Simulation summary

Crystal; Method; Interface separation energy [J/m²]; Shortest interatomic distance across the interface [Å]; Φ(film) − Φ(substrate) [eV]
W₂C(111)/NbC(100) interface; r²SCAN+rVV10; 3.57; 2.00; 0.78